Compound, Space group, Theory, Remark, Result
KCrCl₂, "I4/mcm, tetragonal", r²SCAN+U, -, unit cell volume (Z = 4) 388.0 Å³; volume per atom 24.25 Å³
SrLaLiSTe₂, "Cmcm, orthorhombic", PET-OMAD-S (machine-learned potential), -, unit cell volume 676.6 Å³; number of formula units Z 4; volume per atom 28.19 Å³
Ba₃CoN₂O, "P4/mmm, tetragonal", DFT-PBEsol, -, unit cell volume (Z = 1) 143.7 Å³
K₂TaBiO₆, "P4/mmm, tetragonal", PET-OMat-S (machine-learned potential), -, unit cell volume 142.7 Å³; number of atoms in the cell 10
TlCu₃S₂, "P4̄2m, tetragonal", DFT-HSE06, -, unit cell volume 315.6 Å³; number of atoms in the cell 12; volume per atom 26.30 Å³
SrCaCu₂Sb₂, "P3̄m1, trigonal", PET-MAD-S 1.6 (machine-learned potential), -, unit cell volume 148.0 Å³; number of formula units Z 1
CdTeSe, "P2₁3, cubic", r²SCAN+rVV10, -, unit cell volume 330.0 Å³; number of atoms in the cell 12
LiHg3O2, R-3m, DFT-PBEsol, -, "unit cell volume (hexagonal axes, 18 atoms) 347.8 Å³"
Mg₂Pt₅P₂, "P4/mmm, tetragonal", DFT-PBEsol, -, unit cell volume (Z = 1) 137.1 Å³
MgCd₂ZnS₂O₂, "Pm, monoclinic", DFT-r2SCAN, -, unit cell volume 143.8 Å³; number of formula units Z 1
W₂Ru₅Co, "Amm2, orthorhombic", r²SCAN+rVV10, -, unit cell volume 216.6 Å³; number of formula units Z 2
matlockite (PbFCl), "P4/nmm, tetragonal", DFT-PBE, -, unit cell volume 124.5 Å³; number of formula units Z 2
C₇H₉N₃O₂, "P1̄, triclinic", r²SCAN+rVV10, -, unit cell volume (42 atoms) 375.5 Å³
BaSrGe, F-43m, DFT-r2SCAN, -, unit cell volume 486.1 Å³; number of formula units Z 4
FeF₂ (iron difluoride), "C2/m, monoclinic", DFT-PBEsol, not the ground state, unit cell volume 221.4 Å³; number of atoms in the cell 18
CuAg₄Al, "Pm, monoclinic", PET-MAD-S 1.6 (machine-learned potential), -, unit cell volume (6 atoms) 95.72 Å³
CoNi₂Ge₄, "C2/m, monoclinic", DFT-r2SCAN, -, unit cell volume 196.1 Å³; number of atoms in the cell 14
MgMn₂Rh₂P₄, "P2₁/m, monoclinic", r²SCAN+rVV10, -, unit cell volume (Z = 2) 256.7 Å³
Pd₂GeO₆, "C2/m, monoclinic", r²SCAN+rVV10, -, unit cell volume 200.9 Å³; number of formula units Z 2
Pb₂HfTiO₆, "Amm2, orthorhombic", DFT-PBEsol, -, unit cell volume 264.6 Å³; number of atoms in the cell 20
Cu₂O(SO₄) (copper(II) oxysulfate), "C2/m, monoclinic", r²SCAN+U, -, unit cell volume (Z = 4) 381.8 Å³
Ga(OH)₃, "R3c, rhombohedral", r²SCAN+rVV10, -, unit cell volume (hexagonal axes) 307.0 Å³; number of atoms in the cell 42; volume per atom 7.310 Å³
Ti2NbVO8, Pmmm, DFT-r2SCAN, -, unit cell volume 128.6 Å³; number of atoms in the cell 12
Ca₃Ru, "R3̄c, rhombohedral", DFT-r2SCAN, -, unit cell volume (hexagonal axes) 789.8 Å³; number of atoms in the cell 24; volume per atom 32.91 Å³